Calculated properties

Formula & Symmetry & Case & Theory & Remark & Result \\
\hline
MgCdZn2Se4 & I-42m & electrons & r2SCAN with spin–orbit coupling & - & Seebeck coefficient at 600 K (doping 1e+18 per cm³) -343 μV/K; Seebeck coefficient at 600 K (doping 1e+19 per cm³) -162 μV/K; Seebeck coefficient at 600 K (doping 1e+20 per cm³) -50 μV/K \\
V10Ge6N & P-31m & - & r2SCAN & - & states at the Fermi level 0.68 per eV per atom \\
Na2SnTeO6 & P-31c & - & r2SCAN & - & energy above hull 33 meV/atom; cohesive energy 4.12 eV/atom; density 4.88 g/cm³; formation energy with spin-orbit coupling -1.640 eV/atom \\
HfNi2Zn & Fm-3m & - & r2SCAN & - & wavelength (dip in reflectance) 440 nm; reflectance (dip in reflectance) 32 % \\
LaMn2GeN & Cmcm & - & r2SCAN & - & elastic constant (C44) 75.5 GPa; elastic constant (C55) 71.0 GPa; elastic constant (C66) 65.4 GPa \\
La2IrPt3Ge4 & P-4m2 & - & r2SCAN & - & electrons per atom (filled shells, La 5d) 2.2; band centre from the Fermi level (filled shells, La 5d) -2.93 eV; electrons per atom (filled shells, La 4f) 0.2; band centre from the Fermi level (filled shells, La 4f) -2.26 eV; electrons per atom (filled shells, Ir 5d) 8.0; band centre from the Fermi level (filled shells, Ir 5d) -3.05 eV \\
K2(HF)4(HF2)F & P21/c & - & r2SCAN & - & mean Bader charge (K) 0.92 e; mean Bader charge (H) 0.74 e; mean Bader charge (F) -0.79 e \\
ZrTiSn & P4/nmm & - & r2SCAN & - & electrons per atom (filled shells, Sn 5p) 3.2; band centre from the Fermi level (filled shells, Sn 5p) -2.71 eV \\
TaMnCoAl & F-43m & holes & HSE06 with spin–orbit coupling & - & highest power factor over relaxation time (300 K) 15 ×10¹⁰ W/(m K² s); highest power factor over relaxation time (600 K) 51 ×10¹⁰ W/(m K² s); highest power factor over relaxation time (900 K) 92 ×10¹⁰ W/(m K² s) \\
CrMoP2 & P-6m2 & P-6m2 ordering, 6% unlike pairs & r2SCAN+rVV10 & - & calculated band gap 0.00 eV \\
MgCd3STe3 & R3m & neutral Cd vacancy (next to 1 S and 3 Te), 32-atom cell, from the pure elements & LDA & doubtful: it includes the strain energy of another functional's geometry & formation energy 3.00 eV \\
ScPt2Al & P63/mmc & using the ScPt2Sn cell parameters & PBEsol & - & density of states within about 0.2 eV of the Fermi level 0.645 states/eV per atom \\
Cd3BeSe4 & P-43m & erbium-for-cadmium substitution (Er_Cd) & r2SCAN+rVV10 with HSE06 band edges & 4f levels left out & transition level above valence band (+1/0) 2.10 eV; transition level below conduction band (+1/0) 0.02 eV \\
SrGa2Si4 & Cmc21 & - & r2SCAN & - & shear modulus 56 GPa; Young's modulus 134 GPa \\
Sr2Pt4AgIn3 & P-4m2 & - & r2SCAN & - & field gradient Vzz (Sr) 3.72 ×10²¹ V/m²; field gradient's asymmetry (Sr) 0.35; quadrupole coupling size (Sr) 27.4 MHz; highest NQR line (Sr) 4.53 MHz; field gradient's asymmetry (Ag) 0.00 \\
MgZrSn & Pnma & - & r2SCAN & - & mean Bader basin volume (Mg) 6.6 Å³; mean Bader basin volume (Zr) 19.9 Å³; mean Bader basin volume (Sn) 39.7 Å³ \\